DFT results

| Formula | Space group | Functional | Remark | Result |
|---|---|---|---|---|
| Bi₂O₂Se | No. 139 | DFT-LDA | - | unit-cell volume 182.9 Å³; number of atoms in the cell 10 |
| Zn2SiO4 | R-3 | PET-OMat (a learned potential that was trained on PBE), at its own relaxed structure and not DFT's | - | volume of the unit cell (hexagonal axes, 126 atoms) 1632 Å³ |
| Pb₄CdSnSe₆ | No. 164 | N12 | - | unit cell volume (Z = 1) 329.7 Å³ |
| ordered Mg₀.₂₅Cd₀.₇₅S₀.₅Te₀.₅ | No. 38 | HSE12 | - | cell volume 470.0 Å³; number of atoms in the cell 16 |
| Li₄TiO₄ | No. 63 | DFT (PBE) | - | cell volume (36 atoms) 366.1 Å³ |
| HfSiO₄ | No. 65 | SevenNet-l3i5 (machine-learned potential) | - | cell volume 124.1 Å³; number of atoms in the cell 12 |
| W2MoIrO8 | Cmm2 | DFT (PBEsol) | - | cell volume V (Z = 2) 263.1 Å³ |
| ordered Ga₀.₇₅Al₀.₂₅N | No. 65 | DFT (PBE) | - | unit cell volume (16 atoms) 150.8 Å³; volume per atom 9.428 Å³ |
| LaFeN₂ | No. 152 | r2SCAN meta-GGA | - | volume of the conventional unit cell 173.6 Å³; number of atoms in the cell 12 |
| V3WSi2C2 | P3m1 | PET-OMat-S (machine-learned potential) | - | volume of the conventional unit cell 94.18 Å³; number of atoms in the cell 8 |
| Ga₂BP₃ | No. 156 | PET-OMAD-S (machine-learned potential) | - | conventional cell volume 102.4 Å³; number of atoms in the cell 6 |
| Te₃MoO₁₂ | No. 25 | r2SCAN meta-GGA | - | volume of the unit cell (Z = 1) 214.4 Å³; volume per atom 13.40 Å³ |
| Co₂PtNi₃ | No. 38 | PET-OMat-S (machine-learned potential) | - | unit cell volume (12 atoms) 141.2 Å³ |
| VPtGa | No. 189 | BEEF-vdW | doubtful | unit-cell volume (9 atoms) 133.6 Å³ |
| Cu₃NpBr₈ | No. 166 | r2SCAN+rVV10 | - | conventional cell volume (hexagonal axes) 944.3 Å³; number of formula units Z 3 |
| La3YO6 | P3m1 | DFT (PBEsol) | - | unit cell volume (10 atoms) 153.0 Å³ |
| Au₅Zn₅Al₂ | No. 166 | r2SCAN meta-GGA | - | volume of the unit cell (hexagonal axes) 592.6 Å³; number of formula units Z 3 |
| InGa₂Al₃AsP₅ | No. 8 | DFT (PBEsol) | - | unit cell volume (24 atoms) 516.0 Å³ |
| β-MgCl₂ | - | MACE-MPA-0+D3(BJ) (machine-learned potential) | - | conventional cell volume (Z = 1) 66.61 Å³; volume per atom 22.20 Å³ |
| ordered Zn₀.₂₅Hg₀.₇₅Te | No. 31 | PET-MAD-S 1.6 (machine-learned potential) | - | cell volume 537.5 Å³; number of atoms in the cell 16; volume per atom 33.60 Å³ |
| La₂Ni₂In | No. 55 | r2SCAN meta-GGA | - | volume of the unit cell 457.4 Å³; number of atoms in the cell 20; volume per atom 22.87 Å³ |
| cubic MoF₆ | No. 229 | optB86b-vdW | - | unit cell volume 261.4 Å³; number of formula units Z 2 |
| LaF₃ | No. 176 | r2SCAN meta-GGA | - | unit cell volume 131.9 Å³; number of formula units Z 2 |
| MgAg₂SnSe₃Te | No. 8 | HSE06 hybrid DFT | - | conventional cell volume 465.0 Å³; number of formula units Z 2 |